Simulation summary

With r2SCAN, we obtain for MgAu8In2 (Immm) a field gradient Vzz (Mg) of 0.35 ×10²¹ V/m², a field gradient's asymmetry (Mg) of 0.32, a quadrupole coupling size (Mg) of 1.67 MHz, a highest NQR line (Mg) of 0.493 MHz, a field gradient Vzz (In) of -7.18 ×10²¹ V/m² and a field gradient's asymmetry (In) of 0.15.
With r2SCAN, we obtain for Ca2La3Pd2 (C2/m) a field gradient Vzz (Ca) of 2.62 ×10²¹ V/m², a field gradient's asymmetry (Ca) of 0.15, a quadrupole coupling size (Ca) of 2.59 MHz, a highest NQR line (Ca) of 0.553 MHz, a field gradient Vzz (Pd) of -7.58 ×10²¹ V/m² and a field gradient's asymmetry (Pd) of 0.53.
Calculations on CsTl2WBr8 (P2/m) with r2SCAN+U+rVV10 yield a field gradient Vzz (Cs) of 4.68 ×10²¹ V/m², a field gradient's asymmetry (Cs) of 0.28, a quadrupole coupling size (Cs) of 0.388 MHz, a highest NQR line (Cs) of 0.083 MHz, a field gradient Vzz (Tl) of -10.5 ×10²¹ V/m² and a field gradient's asymmetry (Tl) of 0.67.
Calculations on SrPdSnGe2 (I4mm) with r2SCAN yield a field gradient Vzz (Sr) of 0.88 ×10²¹ V/m², a field gradient's asymmetry (Sr) of 0.00, a quadrupole coupling size (Sr) of 6.46 MHz, a highest NQR line (Sr) of 1.08 MHz, a field gradient Vzz (Pd) of -0.85 ×10²¹ V/m² and a field gradient's asymmetry (Pd) of 0.00.
With r2SCAN, we obtain for La5AgSi3 (P-62m) a field gradient Vzz (Ag) of -2.19 ×10²¹ V/m² and a field gradient's asymmetry (Ag) of 0.00.
Calculations on YGaSnBr6 (P42nm) with r2SCAN+rVV10 yield a field gradient Vzz (Y) of 1.74 ×10²¹ V/m², a field gradient's asymmetry (Y) of 0.22, a field gradient Vzz (Ga) of 0.71 ×10²¹ V/m², a field gradient's asymmetry (Ga) of 0.97, a quadrupole coupling size (Ga) of 2.93 MHz and a highest NQR line (Ga) of 1.68 MHz.
Calculations on BaRh4B4 (P4_2/n) with r2SCAN yield a field gradient Vzz (B) of 1.25 ×10²¹ V/m², a field gradient's asymmetry (B) of 0.76, a quadrupole coupling size (B) of 1.22 MHz and a highest NQR line (B) of 0.667 MHz.
With r2SCAN, we obtain for Y6C3Se2 (C2/m) a field gradient Vzz (Se) of 0.26 ×10²¹ V/m² and a field gradient's asymmetry (Se) of 0.37.